DFT results

When InAl3Te4 (space group P63mc) is calculated with r2SCAN + spin-orbit coupling (remark: The undoped crystal's own electrons and holes change the coefficient by 10 μV/K or more up to 10¹⁸ per cm³ at 900 K, and the second set's often at heavier doping and lower temperature too. Those values hang on the gap, and on giving electrons and holes the same relaxation time. r2SCAN usually makes a gap too narrow. HSE06 gives these bands a gap of 1.27 eV), the intrinsic a-axis thermopower at 900 K is -371 μV/K.
We ran r2SCAN + spin-orbit coupling on V2WO8 (space group Cm) and found that its thermopower S (undoped, best-conducting direction, 900 K) is -770 μV/K, its intrinsic Seebeck coefficient along the second most conductive axis at 900 K is 1002 μV/K and its undoped Seebeck coefficient along the third-best conducting direction at 900 K is -429 μV/K.
When C$_{2}$NiSr (space group Amm2, orthorhombic) is calculated with HSE06 + spin-orbit coupling, the intrinsic Seebeck coefficient at 300 K is 85 μV/K, the intrinsic Seebeck coefficient at 600 K is 32 μV/K and the intrinsic Seebeck coefficient at 900 K is 16 μV/K.
We ran r2SCAN + spin-orbit coupling on CuSScSrTe$_{2}$ (space group Cmcm, orthorhombic) (remark: The undoped crystal's own electrons and holes change the coefficient by 10 μV/K or more up to 10¹⁸ per cm³ at 600 K and up to 10¹⁹ at 900 K, and the second set's often at heavier doping and lower temperature too. Those values hang on the gap, and on giving electrons and holes the same relaxation time. r2SCAN usually makes a gap too narrow. HSE06 gives these bands a gap of 0.90 eV) and found that its undoped c-axis Seebeck coefficient at 300 K is -218 μV/K, its undoped c-axis Seebeck coefficient at 600 K is -178 μV/K and its undoped c-axis Seebeck coefficient at 900 K is -144 μV/K.
When PMCA copper zinc tin sulphide is calculated with r2SCAN + spin-orbit coupling (remark: The undoped crystal's own electrons and holes change the coefficient by 10 μV/K or more up to 10¹⁸ per cm³ at 300 K, up to 10²⁰ at 600 K and up to 10²⁰ at 900 K, and the second set's often at heavier doping and lower temperature too. Those values, of which some even have their sign reversed, hang on the gap, and on giving electrons and holes the same relaxation time. r2SCAN usually makes a gap too narrow. HSE06 gives these bands a gap of 0.98 eV), the intrinsic a-axis thermopower at 300 K is -131 μV/K, the intrinsic a-axis thermopower at 600 K is -83 μV/K, the intrinsic a-axis thermopower at 900 K is -64 μV/K, the undoped c-axis Seebeck coefficient at 300 K is -170 μV/K, the undoped c-axis Seebeck coefficient at 600 K is -95 μV/K and the undoped c-axis Seebeck coefficient at 900 K is -77 μV/K.
We ran r2SCAN + spin-orbit coupling on Nd1 Rb1 Te2 (space group #166) and found that its intrinsic Seebeck coefficient at 900 K is -114 μV/K.
We ran r2SCAN + spin-orbit coupling on Ge$_{4}$SSe$_{3}$ (space group P$\bar{1}$, triclinic) (remark: The undoped crystal's own electrons and holes change the coefficient by 10 μV/K or more up to 10¹⁸ per cm³ at 900 K, and the second set's often at heavier doping and lower temperature too. Those values hang on the gap, and on giving electrons and holes the same relaxation time. r2SCAN usually makes a gap too narrow. HSE06 gives these bands a gap of 1.43 eV) and found that its thermopower S (undoped, best-conducting direction, 600 K) is -686 μV/K, its thermopower S (undoped, best-conducting direction, 900 K) is -475 μV/K, its intrinsic Seebeck coefficient along the second most conductive axis at 600 K is -413 μV/K, its intrinsic Seebeck coefficient along the second most conductive axis at 900 K is -329 μV/K, its undoped Seebeck coefficient along the third-best conducting direction at 600 K is -205 μV/K and its undoped Seebeck coefficient along the third-best conducting direction at 900 K is -80 μV/K.
We ran r2SCAN + spin-orbit coupling on Ba$_{2}$LaO$_{8}$TaZn$_{2}$ (space group P4/mmm, tetragonal) (remark: The undoped crystal's own electrons and holes change the coefficient by 10 μV/K or more up to 10¹⁸ per cm³ at 300 K, up to 10¹⁹ at 600 K and up to 10²⁰ at 900 K, and the second set's often at heavier doping and lower temperature too. Those values, of which some even have their sign reversed, hang on the gap, and on giving electrons and holes the same relaxation time. r2SCAN usually makes a gap too narrow. HSE06 gives these bands a gap of 1.27 eV) and found that its intrinsic Seebeck coefficient at 300 K is -136 μV/K, its intrinsic Seebeck coefficient at 600 K is -67 μV/K and its intrinsic Seebeck coefficient at 900 K is -42 μV/K.
When scandium sesquitelluride (space group R$\bar{3}$, rhombohedral) is calculated with r2SCAN + spin-orbit coupling (remark: The undoped crystal's own electrons and holes change the coefficient by 10 μV/K or more up to 10¹⁸ per cm³ at 300 K, up to 10¹⁹ at 600 K and up to 10²⁰ at 900 K, and the second set's often at heavier doping and lower temperature too. Those values hang on the gap, and on giving electrons and holes the same relaxation time. r2SCAN usually makes a gap too narrow. HSE06 gives these bands a gap of 0.56 eV), the intrinsic a-axis thermopower at 300 K is 153 μV/K, the intrinsic a-axis thermopower at 600 K is 91 μV/K, the intrinsic a-axis thermopower at 900 K is 82 μV/K, the undoped c-axis Seebeck coefficient at 300 K is 336 μV/K, the undoped c-axis Seebeck coefficient at 600 K is 205 μV/K and the undoped c-axis Seebeck coefficient at 900 K is 156 μV/K.
We ran HSE06 + spin-orbit coupling on GaGe$_{2}$Na$_{5}$ (space group P2$_{1}$/m, monoclinic) and found that its intrinsic Seebeck coefficient at 300 K is -450 μV/K, its intrinsic Seebeck coefficient at 600 K is -245 μV/K and its intrinsic Seebeck coefficient at 900 K is -188 μV/K.
When AsSbSe$_{3}$ (space group P2$_{1}$/m, monoclinic) is calculated with HSE06 + spin-orbit coupling, the thermopower S (undoped, best-conducting direction, 300 K) is -269 μV/K, the thermopower S (undoped, best-conducting direction, 600 K) is -176 μV/K, the thermopower S (undoped, best-conducting direction, 900 K) is -121 μV/K, the intrinsic Seebeck coefficient along the second most conductive axis at 600 K is -56 μV/K and the intrinsic Seebeck coefficient along the second most conductive axis at 900 K is -34 μV/K.
When Ca4AsPO (space group I4mm) is calculated with r2SCAN + spin-orbit coupling, the intrinsic a-axis thermopower at 900 K is -494 μV/K and the undoped c-axis Seebeck coefficient at 900 K is 55 μV/K.